## chalcopyrite-type zinc tin antimonide
PET-MAD-S 1.6 (machine-learned potential) results
volume of the unit cell: 503.0 Å³
number of formula units Z: 4
volume per atom: 31.44 Å³

## LuY$_{3}$Ag$_{2}$ in P4/mmm
MACE-MPA-0 (machine-learned potential) results
unit-cell volume (6 atoms): 160.3 Å³
volume per atom: 26.72 Å³

## LiLaCoAl2 in P4/mmm
GGA-PBEsol results
cell volume (5 atoms): 94.35 Å³
volume per atom: 18.87 Å³

## 3C-silver
PW91 results
unit cell volume (4 atoms): 71.24 Å³

## In2TeSe in P4/mmm
GGA-PBEsol results
unit-cell volume (4 atoms): 100.3 Å³

## Nb$_{8}$Co$_{3}$Cu in C222
r²SCAN results
unit cell volume: 373.1 Å³
number of formula units Z: 2

## Ag$_{2}$CdGeTe$_{3}$S in Cm
r²SCAN+rVV10 results
volume of the conventional unit cell (16 atoms): 464.2 Å³
volume per atom: 29.01 Å³

## wurtzite gallium phosphide in P6$_{3}$mc
PET-OMat-S+D3(BJ) (machine-learned potential) results
volume of the conventional unit cell: 80.80 Å³
number of atoms in the cell: 4
volume per atom: 20.20 Å³

## tetragonal Hf2BaSrO6 in P4/mmm
GGA-PBE results
cell volume: 145.0 Å³
number of formula units Z: 1
volume per atom: 14.50 Å³

## K$_{2}$ScF$_{5}$ in P4/mmm
LDA results
cell volume V: 135.1 Å³
number of atoms in the cell: 8

## Fe$_{3}$Co$_{3}$Pd$_{2}$ in P4mm
MACE-MPA-0 (machine-learned potential) results
unit cell volume: 101.8 Å³
number of atoms in the cell: 8

## Yb$_{7}$As$_{3}$ in P6$_{3}$mc
r²SCAN results
unit-cell volume: 545.0 Å³
number of atoms in the cell: 20